According to PBE0, TiMgDy2O6 (space group #14) has a volume of the conventional unit cell of 224.0 Å³, a number of formula units Z of 2 and a volume per atom of 11.20 Å³.

At the DFT-PBEsol level, Ga4InCuTe8 (space group #111) shows a conventional cell volume of 420.6 Å³ and a number of formula units Z of 1.

At the CHGNet 0.3.0 (machine-learned potential) level, WK3O3F3 (space group #146) shows a cell volume (hexagonal axes, 30 atoms) of 545.4 Å³ and a volume per atom of 18.18 Å³.

At the DFT (r2SCAN) level, VAg8S6 (space group #31) shows a conventional cell volume of 601.2 Å³ and a number of formula units Z of 2.

At the DFT (LDA) level, beta-iron disilicide shows a unit-cell volume of 572.2 Å³, a number of atoms in the cell of 48 and a volume per atom of 11.92 Å³.

At the r2SCAN+rVV10 level, NH4B11O16(OH)2 (space group C2/c) shows a unit cell volume of 1433 Å³ and a number of formula units Z of 4.

At the DFT (r2SCAN) level, V3Zr3Si2B (space group #189) shows a volume of the conventional unit cell (9 atoms) of 141.2 Å³.

According to DFT-PBEsol, TaCoPtAl (space group F-43m) has a unit cell volume of 231.2 Å³ and a number of formula units Z of 4.

According to DFT (r2SCAN), Mo2SiO6 (space group #4) has a unit cell volume (72 atoms) of 830.2 Å³.

At the HISS level, TiWNbC3 (space group #38) shows a unit cell volume (12 atoms) of 128.6 Å³.

At the MEAM (force field) level, omega-phase titanium shows a unit cell volume of 53.24 Å³ and a number of atoms in the cell of 3.

At the r2SCAN+rVV10 level, AgYBaSe3 (space group #63) shows a unit cell volume of 640.3 Å³ and a number of atoms in the cell of 24.

At the DFT-PBEsol level, rock-salt caesium iodide shows a unit-cell volume (8 atoms) of 447.3 Å³.

At the DFT (r2SCAN) level, AgNa2PO4 (space group #121) shows a volume of the conventional unit cell of 217.6 Å³ and a number of formula units Z of 2.

According to DFT-PBEsol, La4PdPt3Si4 (space group C2) has a unit cell volume (Z = 2) of 518.6 Å³.

According to DFT (r2SCAN), FeCr2 (space group #63) has a volume of the unit cell (Z = 4) of 135.9 Å³.